When Ta2NbN3 in P-62m is calculated with TPSS, the conventional cell volume is 139.5 Å³, the number of atoms in the cell is 12 and the volume per atom is 11.63 Å³.

When Ti3Mo5 in C2 is calculated with PET-OMAD-S (machine-learned potential), the conventional cell volume (16 atoms) is 245.2 Å³.

We ran r2SCANh on AgZnVSO3 in P1 and found that its conventional cell volume is 118.6 Å³, its number of formula units Z is 1 and its volume per atom is 16.94 Å³.

We ran r²SCAN on SrLaTiMoO6 in P21 and found that its conventional cell volume is 251.2 Å³ and its number of formula units Z is 2.

We ran r2SCAN+rVV10 on Li2CeSnBr8 in P-1 and found that its conventional cell volume is 372.1 Å³, its number of atoms in the cell is 12 and its volume per atom is 31.01 Å³.

When Zn6HfO8 in Fm-3m is calculated with HSE, the conventional cell volume is 646.4 Å³ and the number of formula units Z is 4.

We ran GGA-PBEsol on marcasite-type ruthenium diarsenide in Pnnm and found that its conventional cell volume is 99.71 Å³, its number of atoms in the cell is 6 and its volume per atom is 16.62 Å³.

When AlB2-type vanadium diboride in P6/mmm is calculated with r²SCAN, the conventional cell volume (Z = 1) is 23.26 Å³ and the volume per atom is 7.753 Å³.